First-principles data

TiW(011) surface (space group Pmmn), terminated by half a layer of Ti over TiW
functional: DFT-r2SCAN
Δz of surface Ti (positive away from the slab center): -0.20 Å

Y₅Bi₄Se(001) surface (space group I4/m), terminated by Y₅Bi₄Se over Y₅Bi₄Se
functional: r²SCAN+rVV10
Δz of surface Se (positive away from the slab center): -0.16 Å
Δz of surface Y (positive away from the slab center): -0.20 Å
Δz of surface Bi (positive away from the slab center): 0.24 Å

AgCu₃F₉(10-2) surface (space group P2₁/m), terminated by 2 F over 2 F and AgF
functional: DFT-r2SCAN
Δz of surface F (positive away from the slab center): -0.07 Å

Rb₂Zn₃S₄(011) surface (space group Ibam), terminated by ZnS over Rb
functional: DFT-r2SCAN
Δz of surface Zn (positive away from the slab center): -0.96 Å
Δz of surface S (positive away from the slab center): 0.01 Å